Calculated properties

| compound | symmetry | method | unit-cell volume (hexagonal axes) [Å³] | number of atoms in the cell | volume per atom [Å³] |
|---|---|---|---|---|---|
| Sn₃STe₅ | #146 | rVV10 | 843.4 | 27 | 31.24 |